| formula | symmetry | functional | remark | result |
|---|---|---|---|---|
| Al3N2Sb | P3m1 | MACE-MPA-0 (machine-learned potential) | doubtful: it relaxed to a cell whose proportions differ from the given one's by over 8% | unit-cell volume 89.53 Å³; number of atoms in the cell 6; volume per atom 14.92 Å³ |
| CoO2 | No. 141 | r²SCAN+U | - | unit-cell volume (24 atoms) 245.3 Å³ |
| K2Hg2Te2S | No. 12 | r²SCAN+rVV10 | - | unit-cell volume (14 atoms) 459.1 Å³; volume per atom 32.79 Å³ |
| Zr2InN | P63/mmc | OFR2 | - | unit-cell volume (Z = 2) 137.6 Å³; volume per atom 17.20 Å³ |
| SnSi3C2Ge2 | No. 8 | DFT-PBEsol | - | unit-cell volume (16 atoms) 265.7 Å³ |
| Cs2UI4Br2 | No. 139 | DFT-PBEsol | - | unit-cell volume (18 atoms) 767.4 Å³ |
| Li4IrO5 | No. 87 | DFT (r2SCAN) | - | unit-cell volume (Z = 2) 172.4 Å³ |
| Na2TcH9 | No. 189 | DFT (r2SCAN) | - | unit-cell volume (Z = 3) 327.2 Å³; volume per atom 9.090 Å³ |
| Al2Cu | No. 164 | PET-OMAD-S (machine-learned potential) | - | unit-cell volume (Z = 1) 42.89 Å³ |
| La2Ni3Ga | No. 187 | r²SCAN+SOC | - | unit-cell volume (6 atoms) 121.4 Å³ |
| MoCr6Co | P-6m2 | vdW-DF-cx | - | unit-cell volume 95.15 Å³; number of atoms in the cell 8 |
| KLiTlAs | No. 160 | PBEsol+D3(BJ) | - | unit-cell volume (hexagonal axes) 312.4 Å³; number of formula units Z 3; volume per atom 26.03 Å³ |